{"compound": "TlF", "space_group": "Pbcm", "method": "r²SCAN+rVV10 and r²SCAN", "strongest infrared line [cm-1]": 222, "strongest infrared line's intensity [km/mol]": 241, "total infrared intensity [km/mol]": 603, "highest polar longitudinal frequency [cm-1]": 343}
{"compound": "Ca2NH", "space_group": "Fd-3m", "method": "r²SCAN", "strongest infrared line [cm-1]": 335, "strongest infrared line's intensity [km/mol]": 3476, "total infrared intensity [km/mol]": 6371, "highest polar longitudinal frequency [cm-1]": 839}
{"compound": "La2Ni2O5", "space_group": "C2/c", "method": "PBEsol+U", "strongest infrared line [cm-1]": 582, "strongest infrared line's intensity [km/mol]": 671, "total infrared intensity [km/mol]": 6354, "highest polar longitudinal frequency [cm-1]": 701}
{"compound": "AlPS4", "space_group": "I-4", "method": "r²SCAN", "strongest infrared line [cm-1]": 442, "strongest infrared line's intensity [km/mol]": 1041, "total infrared intensity [km/mol]": 2670, "highest polar longitudinal frequency [cm-1]": 580}
{"compound": "SrZr3O4F6", "space_group": "Fm-3m", "method": "r²SCAN", "strongest infrared line [cm-1]": 386, "strongest infrared line's intensity [km/mol]": 5653, "total infrared intensity [km/mol]": 8749, "highest polar longitudinal frequency [cm-1]": 665}
{"compound": "BaSi6ON8", "space_group": "Imm2", "method": "r²SCAN", "strongest infrared line [cm-1]": 853, "strongest infrared line's intensity [km/mol]": 3960, "total infrared intensity [km/mol]": 19411, "highest polar longitudinal frequency [cm-1]": 1238}
{"compound": "Ca5Al2Si2N8", "space_group": "Pbcn", "method": "r²SCAN", "strongest infrared line [cm-1]": 850, "strongest infrared line's intensity [km/mol]": 1852, "total infrared intensity [km/mol]": 18229, "highest polar longitudinal frequency [cm-1]": 992}
{"compound": "Ni3TeO6", "space_group": "R3", "method": "r²SCAN+U and HSE06", "strongest infrared line [cm-1]": 446, "strongest infrared line's intensity [km/mol]": 1513, "total infrared intensity [km/mol]": 5597, "highest polar longitudinal frequency [cm-1]": 707}
{"compound": "Nb2FePdSn2", "space_group": "I-42d", "method": "r²SCAN", "strongest infrared line [cm-1]": 266, "strongest infrared line's intensity [km/mol]": 1948, "total infrared intensity [km/mol]": 4981, "highest polar longitudinal frequency [cm-1]": 308}
{"compound": "Ca6RuN5", "space_group": "Cmcm", "method": "r²SCAN and HSE06", "strongest infrared line [cm-1]": 601, "strongest infrared line's intensity [km/mol]": 3060, "total infrared intensity [km/mol]": 12136, "highest polar longitudinal frequency [cm-1]": 789}
{"compound": "Sr2Co(BO3)2", "space_group": "C2/m", "method": "PBEsol+U", "strongest infrared line [cm-1]": 1240, "strongest infrared line's intensity [km/mol]": 2765, "total infrared intensity [km/mol]": 8133, "highest polar longitudinal frequency [cm-1]": 1362}
{"compound": "InAlSb2", "space_group": "I-42d", "method": "r²SCAN+rVV10 and r²SCAN", "strongest infrared line [cm-1]": 306, "strongest infrared line's intensity [km/mol]": 334, "total infrared intensity [km/mol]": 702, "highest polar longitudinal frequency [cm-1]": 320}